Calculated properties

ZnMnAl4Se8 [P-4]
functional: r2SCAN meta-GGA
average volume per atom: 25 Å3/atom

I-42d AgInTe2(110) on Cm B4C(010)
functional: r2SCAN+rVV10 with HSE06 band edges
barrier height for holes going from AgInTe2 to B4C: 1.22 eV
barrier height for electrons going from B4C to AgInTe2: -1.76 eV

Mo4Fe2C [Fd-3m]
functional: r2SCAN meta-GGA
incompressibility: 259 GPa

amorphous Al61Ti29La10 oxide
functional: r2SCAN+rVV10
remark: a learned potential made the glass
phonon heat capacity Cv(500 K) in the harmonic approximation: 0.799 J g⁻¹ K⁻¹
phonon heat capacity Cv(600 K) in the harmonic approximation: 0.835 J g⁻¹ K⁻¹

Bi2ZnO4 [C2/m]
functional: r2SCAN and r2SCAN+rVV10
remark: has imaginary modes
high-frequency relative permittivity: 5.48
optical refractive index: 2.34
birefringence magnitude: 0.293
R (below Eg): 0.161
electronic polarizability volume: 14.8 Å³ per formula unit
highest polar LO phonon frequency: 592 1/cm

Zr4FeNiSb2 [Pm]
functional: MACE-MPA-0 (machine-learned potential)
incompressibility: 111 GPa

Cu2GaAlSe2S2 [C2], absolute temperature 300 K
functional: r2SCAN meta-GGA
frequency at 50% cumulative lattice thermal conductivity: 34 1/cm
frequency at 90% cumulative lattice thermal conductivity: 60 1/cm

bismuth telluride [Fmm2], negative charge carriers (e⁻)
functional: HSE06 with spin–orbit coupling
S at carrier concentration 1e+18 cm⁻³ and T = 600 K: -94 μV K⁻¹
S at carrier concentration 1e+19 cm⁻³ and T = 600 K: -152 μV K⁻¹
S at carrier concentration 1e+20 cm⁻³ and T = 600 K: -83 μV K⁻¹